Formula & Symmetry & Method & Result & lab value \\
\hline
BaCm(PO4)2 & C2/c & DFT (r2SCAN) & distance to the convex hull 75 meV per atom; cohesive energy 5.83 eV per atom; DOS at the Fermi level 0.44 per eV per atom; bare Sommerfeld coefficient 1.25 ×10⁻⁴ k_B/K per atom; crystallographic density Dx 6.02 g/cm³; net magnetisation 6 μB per formula unit & - \\
Sr4CmTi5O15 & C2/m & r²SCAN+U & distance to the convex hull 14 meV per atom; DOS at the Fermi level 0.14 per eV per atom; bare Sommerfeld coefficient 0.41 ×10⁻⁴ k_B/K per atom; crystallographic density Dx 5.98 g/cm³; net magnetisation 6.07 μB per formula unit; spin-orbit-corrected formation energy per atom -3.439 eV per atom & - \\
Sr₃BaAs₃ & #198 & r²SCAN+rVV10 & distance to the convex hull 60 meV per atom; cohesive energy 3.77 eV per atom; DOS at the Fermi level 0.99 per eV per atom; bare Sommerfeld coefficient 16.38 mJ/(mol K²); crystallographic density Dx 4.77 g/cm³ & - \\
Ir₄Ru₃Fe & #12 & DFT (r2SCAN) & distance to the convex hull 74 meV per atom; cohesive energy 6.52 eV per atom; DOS at the Fermi level 0.88 per eV per atom; bare Sommerfeld coefficient 16.64 mJ/(mol K²); crystallographic density Dx 17.02 g/cm³; spin-orbit-corrected formation energy per atom -0.023 eV per atom & - \\
CuPtSr₂P₂ & #187 & DFT (r2SCAN) & distance to the convex hull 8 meV per atom; cohesive energy 4.42 eV per atom; DOS at the Fermi level 0.25 per eV per atom; bare Sommerfeld coefficient 3.60 mJ/(mol K²); crystallographic density Dx 6.41 g/cm³; spin-orbit-corrected formation energy per atom -1.091 eV per atom & - \\
PdLa₆Te₂ & #189 & r²SCAN+rVV10 & distance to the convex hull 13 meV per atom; cohesive energy 4.87 eV per atom; DOS at the Fermi level 0.81 per eV per atom; bare Sommerfeld coefficient 17.10 mJ/(mol K²); crystallographic density Dx 7.11 g/cm³; spin-orbit-corrected formation energy per atom -0.998 eV per atom & - \\
GaV₄SiN₂ & #187 & DFT (r2SCAN) & distance to the convex hull 92 meV per atom; cohesive energy 5.33 eV per atom; DOS at the Fermi level 0.70 per eV per atom; bare Sommerfeld coefficient 13.20 mJ/(mol K²); crystallographic density Dx 6.01 g/cm³ & - \\
PuLu₄N₅ & #139 & DFT (r2SCAN) & distance to the convex hull 19 meV per atom; cohesive energy 6.40 eV per atom; DOS at the Fermi level 0.05 per eV per atom; bare Sommerfeld coefficient 1.2 mJ/(mol K²); crystallographic density Dx 12.3 g/cm³; spin-orbit-corrected formation energy per atom -1.954 eV per atom & - \\
InPd₅Mg₆ & #71 & DFT (r2SCAN) & distance to the convex hull 15 meV per atom; cohesive energy 3.38 eV per atom; DOS at the Fermi level 0.33 per eV per atom; bare Sommerfeld coefficient 9.2 mJ/(mol K²); crystallographic density Dx 6.60 g/cm³ & - \\
La2Ni5Si3 & Ibam & DFT (r2SCAN) & distance to the convex hull 79 meV per atom; cohesive energy 5.13 eV per atom; DOS at the Fermi level 0.71 per eV per atom; bare Sommerfeld coefficient 16.7 mJ/(mol K²); crystallographic density Dx 6.82 g/cm³ & - \\
NbHfTe₄ & #10 & r²SCAN+rVV10 & distance to the convex hull 48 meV per atom; cohesive energy 4.63 eV per atom; DOS at the Fermi level 0.42 per eV per atom; bare Sommerfeld coefficient 5.88 mJ/(mol K²); crystallographic density Dx 7.54 g/cm³; spin-orbit-corrected formation energy per atom -0.713 eV per atom & - \\
AlCuSc₃ & #63 & DFT (r2SCAN) & distance to the convex hull 74 meV per atom; cohesive energy 4.17 eV per atom; DOS at the Fermi level 0.68 per eV per atom; bare Sommerfeld coefficient 8.00 mJ/(mol K²); crystallographic density Dx 3.78 g/cm³ & - \\
AlTiZr & #194 & DFT (r2SCAN) & distance to the convex hull 35 meV per atom; cohesive energy 5.02 eV per atom; DOS at the Fermi level 0.93 per eV per atom; bare Sommerfeld coefficient 6.57 mJ/(mol K²); crystallographic density Dx 4.96 g/cm³ & - \\
V₈Hf₃Sc & #8 & DFT (r2SCAN) & distance to the convex hull 66 meV per atom; cohesive energy 4.98 eV per atom; DOS at the Fermi level 1.15 per eV per atom; bare Sommerfeld coefficient 32.4 mJ/(mol K²); crystallographic density Dx 8.03 g/cm³; spin-orbit-corrected formation energy per atom 0.061 eV per atom & - \\
TiTa4Mn5 & P4/mmm & DFT (r2SCAN) & distance to the convex hull 11 meV per atom; cohesive energy 5.39 eV per atom; DOS at the Fermi level 0.49 per eV per atom; bare Sommerfeld coefficient 11.6 mJ/(mol K²); crystallographic density Dx 12.49 g/cm³; spin-orbit-corrected formation energy per atom -0.134 eV per atom & - \\
Y7Mg2Co2 & Imm2 & DFT (r2SCAN) & distance to the convex hull 81 meV per atom; cohesive energy 3.80 eV per atom; DOS at the Fermi level 0.74 per eV per atom; bare Sommerfeld coefficient 19.1 mJ/(mol K²); crystallographic density Dx 4.34 g/cm³ & - \\
ScVRu2 & P4/mmm & DFT (r2SCAN) & distance to the convex hull 0.0 meV per atom; cohesive energy 5.84 eV per atom; DOS at the Fermi level 0.29 per eV per atom; bare Sommerfeld coefficient 2.72 mJ/(mol K²); crystallographic density Dx 8.38 g/cm³ & - \\
Pt₄CaBa₂Sb₃ & #115 & r²SCAN+rVV10 & distance to the convex hull 69 meV per atom; cohesive energy 4.90 eV per atom; DOS at the Fermi level 0.44 per eV per atom; bare Sommerfeld coefficient 10.4 mJ/(mol K²); crystallographic density Dx 9.95 g/cm³; spin-orbit-corrected formation energy per atom -0.911 eV per atom & - \\
LaIr2Sn2 & I4/mmm & DFT (r2SCAN) & distance to the convex hull 65 meV per atom; cohesive energy 5.55 eV per atom; DOS at the Fermi level 0.68 per eV per atom; bare Sommerfeld coefficient 8.00 mJ/(mol K²); crystallographic density Dx 11.43 g/cm³; spin-orbit-corrected formation energy per atom -0.609 eV per atom & - \\
Zn₄Hf₃Sc & #47 & DFT (r2SCAN) & distance to the convex hull 23 meV per atom; cohesive energy 3.89 eV per atom; DOS at the Fermi level 0.59 per eV per atom; bare Sommerfeld coefficient 11.12 mJ/(mol K²); crystallographic density Dx 9.82 g/cm³; spin-orbit-corrected formation energy per atom -0.267 eV per atom & - \\
Sr2Ni3IrAs4 & P-4m2 & DFT (r2SCAN) & distance to the convex hull 54 meV per atom; cohesive energy 4.30 eV per atom; DOS at the Fermi level 0.57 per eV per atom; bare Sommerfeld coefficient 13.5 mJ/(mol K²); crystallographic density Dx 7.98 g/cm³; spin-orbit-corrected formation energy per atom -0.678 eV per atom & - \\
hexagonal rhenium diboride (ReB2) & #194 & DFT (r2SCAN) & distance to the convex hull 0.0 meV per atom; cohesive energy 7.10 eV per atom; DOS at the Fermi level 0.20 per eV per atom; bare Sommerfeld coefficient 1.38 mJ/(mol K²); crystallographic density Dx 12.68 g/cm³; spin-orbit-corrected formation energy per atom -0.433 eV per atom & density = 12.669 g/cm³ (X-ray) \\
MoV₅Sb₂ & #115 & DFT (r2SCAN) & distance to the convex hull 1 meV per atom; cohesive energy 4.51 eV per atom; DOS at the Fermi level 0.49 per eV per atom; bare Sommerfeld coefficient 9.20 mJ/(mol K²); crystallographic density Dx 8.21 g/cm³; spin-orbit-corrected formation energy per atom -0.246 eV per atom & - \\
Ga₅Mg₂ & #139 & DFT (r2SCAN) & distance to the convex hull 0.0 meV per atom; cohesive energy 2.65 eV per atom; DOS at the Fermi level 0.23 per eV per atom; bare Sommerfeld coefficient 3.78 mJ/(mol K²); crystallographic density Dx 5.09 g/cm³ & - \\
Ni3Rh3Pt2 & Pmmm & DFT (r2SCAN) & distance to the convex hull 35 meV per atom; cohesive energy 5.24 eV per atom; DOS at the Fermi level 1.04 per eV per atom; bare Sommerfeld coefficient 19.68 mJ/(mol K²); crystallographic density Dx 13.77 g/cm³; spin-orbit-corrected formation energy per atom -0.037 eV per atom & - \\
AgPt₄La₂As₃ & #115 & DFT (r2SCAN) & distance to the convex hull 127 meV per atom; cohesive energy 5.11 eV per atom; DOS at the Fermi level 0.49 per eV per atom; bare Sommerfeld coefficient 11.5 mJ/(mol K²); crystallographic density Dx 11.52 g/cm³; spin-orbit-corrected formation energy per atom -0.878 eV per atom & - \\
AuPdNbTi & #99 & DFT (r2SCAN) & distance to the convex hull 71 meV per atom; cohesive energy 5.06 eV per atom; DOS at the Fermi level 0.47 per eV per atom; bare Sommerfeld coefficient 4.40 mJ/(mol K²); crystallographic density Dx 11.09 g/cm³; spin-orbit-corrected formation energy per atom -0.419 eV per atom & - \\
Mn₂AgK₃Br₉ & #164 & r²SCAN+U+rVV10 & distance to the convex hull 48 meV per atom; DOS at the Fermi level 0.13 per eV per atom; bare Sommerfeld coefficient 4.5 mJ/(mol K²); crystallographic density Dx 3.93 g/cm³ & - \\
Zn₃Cu₂Sc₃ & #189 & DFT (r2SCAN) & distance to the convex hull 67 meV per atom; cohesive energy 3.32 eV per atom; DOS at the Fermi level 0.70 per eV per atom; bare Sommerfeld coefficient 13.20 mJ/(mol K²); crystallographic density Dx 5.54 g/cm³ & - \\
Cd₄LaSr₃ & #123 & DFT (r2SCAN) & distance to the convex hull 2 meV per atom; cohesive energy 2.05 eV per atom; DOS at the Fermi level 0.69 per eV per atom; bare Sommerfeld coefficient 13.04 mJ/(mol K²); crystallographic density Dx 5.48 g/cm³ & - \\
ordered Hf₀.₃₇₅Zr₀.₆₂₅N & #166 & DFT (r2SCAN) & distance to the convex hull 41 meV per atom; cohesive energy 7.29 eV per atom; DOS at the Fermi level 0.30 per eV per atom; bare Sommerfeld coefficient 1.42 mJ/(mol K²); crystallographic density Dx 9.63 g/cm³; spin-orbit-corrected formation energy per atom -1.922 eV per atom & - \\
Mn₄YGe₆ & #121 & DFT (r2SCAN) & distance to the convex hull 189 meV per atom; cohesive energy 3.80 eV per atom; DOS at the Fermi level 0.30 per eV per atom; bare Sommerfeld coefficient 7.7 mJ/(mol K²); crystallographic density Dx 6.73 g/cm³ & - \\